formula  space group  system  functional  result
La2RhZn3Ge4  P-4m2, tetragonal  -  r²SCAN  number of 3d electrons per zinc atom in filled states 9.9; mean energy of the filled zinc 3d states measured from the Fermi level -7.92 eV; number of 4s electrons per germanium atom in filled states 1.5; mean energy of the filled germanium 4s states measured from the Fermi level -8.83 eV; number of 4p electrons per germanium atom in filled states 3.2; mean energy of the filled germanium 4p states measured from the Fermi level -3.24 eV
Sn3MoF9  Cc, monoclinic  -  r²SCAN+U  computed lowest direct bandgap 3.23 eV; computed band gap with SOC 3.20 eV
Ti5Al2C3 (0001) with a titanium diantimonide (112) overlayer  -  -  r²SCAN+rVV10  ideal work of separation (W_sep) 3.14 J/m²; minimum distance across the interface d_min 2.70 Å; junction contact potential -0.312 eV
Cs4AuI3  Cmmm  -  r²SCAN+rVV10  dNN(Cs–Au) 3.68 Å; dNN(Cs–I) 3.78 Å
Ca2ScPt3Ge4  P-4m2, tetragonal  -  r²SCAN  bare Drude plasma energy 4.14 eV; lowest of the three principal unscreened plasma energies 3.14 eV; lowest volume plasmon energy Ep 14.60 eV; solar-weighted absorptance of an optically thick sample 43 %; visible light transmission (VLT) through a 10 nm film 28 %; width of the hyperbolic region 0.00 eV
Sc5NbCo6  Immm, orthorhombic  -  r²SCAN  magnetization M 0.2 μB per atom
MgPt6Al  Fm-3m, cubic  -  r²SCAN  magnetization M 0.0 μB per atom
Ca2MnGeO6  P2_1/c, monoclinic  calculated at 300 K  r²SCAN+U  phonon thermal conductivity along the a axis 7.4 W m⁻¹ K⁻¹; b-axis lattice thermal conductivity 7.5 W m⁻¹ K⁻¹; lattice thermal conductivity along [001] 7.9 W m⁻¹ K⁻¹
YCrO4  P2_1/c, monoclinic  -  r²SCAN+U  conduction-band effective mass 5.10 mₑ
Ag2O  Ibam  -  r²SCAN + SOC  valence-band spin splitting 0.00 meV; valence-band spin-splitting coefficient α 0.00 eV Å; conduction band spin-splitting energy 0.00 meV; spin-splitting coefficient αCB 0.00 eV Å
Ir3Ni2Cu  P4mm, tetragonal  -  PET-OMat-S (machine-learned potential)  mean atomic volume 13 Å^3/atom
SrTa2O6  P4/mmm, tetragonal  -  r²SCAN shifted to the HSE06 gap  refractive index at 589 nm (E ⊥ c) 2.13; RI at 589 nm (along c) 2.12